DFT results

At the r2SCAN level, BaRh2SnP [#107] shows a shortest Rh–P bond length of 2.30 Å, a shortest Rh–Sn bond length of 2.64 Å and a shortest Ba–P bond length of 3.42 Å.

At the r2SCAN level, MgTa3B8 [#191] shows a closest B–B contact distance of 1.77 Å, a shortest Ta–B bond length of 2.40 Å and a shortest Mg–B bond length of 2.52 Å.

At the r2SCAN level, La2ScAu3Ga4 [#115] shows a shortest Au–Ga bond length of 2.55 Å, a shortest Sc–Ga bond length of 2.75 Å and a shortest La–Ga bond length of 3.31 Å.

According to r2SCAN, YbFe4Ge2 [#136] has a shortest Fe–Ge bond length of 2.44 Å and a shortest Yb–Ge bond length of 2.95 Å.

According to r2SCAN+rVV10, C8H8N4O2S [#9] has a shortest H–N bond length of 1.05 Å, a shortest C–H bond length of 1.08 Å, a closest N–N contact distance of 1.29 Å, a shortest C–N bond length of 1.33 Å, a closest C–C contact distance of 1.39 Å and a shortest O–S bond length of 1.45 Å.

At the r2SCAN+rVV10 level, Rb2LaYSe4 [P2/m] shows a shortest Y–Se bond length of 2.90 Å, a shortest La–Se bond length of 3.00 Å and a shortest Rb–Se bond length of 3.39 Å.

According to r2SCAN, Tl3DySc2S6 [#12] has a shortest Sc–S bond length of 2.61 Å, a shortest Dy–S bond length of 2.72 Å and a shortest Tl–S bond length of 3.16 Å.

At the r2SCAN+rVV10 level, BaSrAuI [#160] shows a shortest Sr–Au bond length of 3.13 Å, a shortest Ba–Au bond length of 3.20 Å and a shortest Sr–I bond length of 3.63 Å.

At the r2SCAN level, MnZn8 [#139] shows a closest Zn–Zn contact distance of 2.68 Å and a shortest Mn–Zn bond length of 2.71 Å.

According to r2SCAN, Zr3Fe2 [#123] has a shortest Zr–Fe bond length of 2.75 Å and a closest Zr–Zr contact distance of 3.12 Å.

According to r2SCAN+U, Li3Ni(AsO4)(CO3) [#11] has a shortest C–O bond length of 1.28 Å, a shortest As–O bond length of 1.67 Å, a shortest Li–O bond length of 1.90 Å and a shortest Ni–O bond length of 1.99 Å.

At the r2SCAN level, Na3Sc3CrSe8 [#166] shows a shortest Cr–Se bond length of 2.59 Å, a shortest Sc–Se bond length of 2.70 Å and a shortest Na–Se bond length of 2.96 Å.

According to r2SCAN, Y3TcO7 [#20] has a shortest Tc–O bond length of 1.87 Å and a shortest Y–O bond length of 2.21 Å.

According to r2SCAN, Pd3TlH [#221] has a shortest Pd–H bond length of 2.05 Å and a shortest Pd–Tl bond length of 2.89 Å.

According to r2SCAN, K3PbCd2F9 [#164] has a shortest Cd–F bond length of 2.17 Å, a shortest Pb–F bond length of 2.40 Å and a shortest K–F bond length of 2.79 Å.

At the r2SCAN+rVV10 level, Rb2Mg2S3 [C2/m] shows a shortest Mg–S bond length of 2.36 Å and a shortest Rb–S bond length of 3.22 Å.

At the r2SCAN level, Ag2Mn3V3O12 [C2/c] shows a shortest V–O bond length of 1.69 Å, a shortest Mn–O bond length of 1.97 Å and a shortest Ag–O bond length of 2.42 Å.

According to r2SCAN+U, MnWO4 [#13] has a shortest W–O bond length of 1.79 Å and a shortest Mn–O bond length of 2.11 Å.

According to r2SCAN, RbFeNpN3 [#2] has a shortest Fe–N bond length of 1.87 Å, a shortest Np–N bond length of 2.00 Å and a shortest Rb–N bond length of 3.08 Å.

According to r2SCAN+U, BaMoF5 [#19] has a shortest Mo–F bond length of 2.03 Å and a shortest Ba–F bond length of 2.68 Å.

At the r2SCAN+rVV10 level, CsAgPaTe4 [#11] shows a shortest Ag–Te bond length of 2.67 Å, a shortest Pa–Te bond length of 2.98 Å and a shortest Cs–Te bond length of 3.72 Å.

According to r2SCAN, SrPtZn2Al [Imm2] has a shortest Pt–Al bond length of 2.49 Å, a shortest Pt–Zn bond length of 2.57 Å and a shortest Sr–Zn bond length of 3.28 Å.

At the r2SCAN level, Ba2Zn4Al3Sn [#115] shows a shortest Zn–Al bond length of 2.64 Å, a shortest Zn–Sn bond length of 2.78 Å and a shortest Ba–Zn bond length of 3.47 Å.

At the r2SCAN level, LiCuGeF6 [#163] shows a shortest Ge–F bond length of 1.81 Å, a shortest Li–F bond length of 2.01 Å and a shortest Cu–F bond length of 2.24 Å.

At the r2SCAN level, Ba6RhPdAg2 [P21/c] shows a shortest Ba–Rh bond length of 3.04 Å, a shortest Ba–Pd bond length of 3.15 Å and a shortest Ba–Ag bond length of 3.42 Å.

At the r2SCAN level, La2Ru2Sn [#15] shows a closest Ru–Ru contact distance of 2.44 Å, a shortest Ru–Sn bond length of 2.79 Å and a shortest La–Ru bond length of 3.07 Å.

At the r2SCAN level, ScUS3 [Cmcm] shows a shortest Sc–S bond length of 2.51 Å and a shortest U–S bond length of 2.77 Å.

At the r2SCAN level, Ta6V3Co3C2 [#44] shows a shortest Ta–C bond length of 2.15 Å, a shortest V–Co bond length of 2.39 Å and a closest V–V contact distance of 2.51 Å.

At the r2SCAN level, HfTi5 [#71] shows a closest Ti–Ti contact distance of 2.70 Å and a shortest Hf–Ti bond length of 2.88 Å.

At the r2SCAN level, Ba2SrSi6 [#191] shows a closest Si–Si contact distance of 2.37 Å, a shortest Sr–Si bond length of 3.44 Å and a shortest Ba–Si bond length of 3.45 Å.

At the r2SCAN level, Ba2Re6S11 [#167] shows a shortest Re–S bond length of 2.37 Å and a shortest Ba–S bond length of 3.14 Å.

According to r2SCAN+rVV10, Sb2AsS2 [C2/m] has a closest As–As contact distance of 2.43 Å and a shortest Sb–S bond length of 2.44 Å.